Computed values

- monoclinic ZrO2 [P21/c], Cl on O's site: HSE06 (remark: shallow levels aren't counted) lowest stable charge -1 e
- zinc-blende GaAs [F-43m], O on As's site next to Si on As's site: HSE06 (remark: the host may rearrange around O_As–Si_As(-2); shallow levels aren't counted) lowest stable charge -2 e
- anatase titania [No. 141], defect pair of the H interstitial and a N atom occupying an O lattice site: HSE06 (remark: shallow levels aren't counted) lowest stable charge 0 e
- α-Al2O3 [R-3c], C on O's site next to interstitial Cu: HSE06 (remark: the host may rearrange around C_O–Cu_i(-3); a level of C_O–Cu_i may be missing; shallow levels aren't counted) lowest stable charge -3 e
- wurtzite AlN [P63mc], Be on Al's site next to a vacancy of Al: HSE06 (remark: Be_Al–v_Al(-4) may not be converged; Be_Al–v_Al can rearrange into a lower defect; shallow levels aren't counted) lowest stable charge -4 e
- HZO [No. 7], defect pair of a native O interstitial and a native O interstitial, chemically ordered alloy: HSE06 (remark: O_i–O_i(-4) may not be converged; shallow levels aren't counted) lowest stable charge -4 e